Calculated properties

Task: estimate the HSE06 + spin-orbit coupling result for electrons in orthorhombic-I HfO2 [Pbca].
Answer: peak τ-scaled power factor σS²/τ at 300 K 16 ×10¹⁰ W/(m K² s), peak τ-scaled power factor σS²/τ at 600 K 35 ×10¹⁰ W/(m K² s) and peak τ-scaled power factor σS²/τ at 900 K 48 ×10¹⁰ W/(m K² s)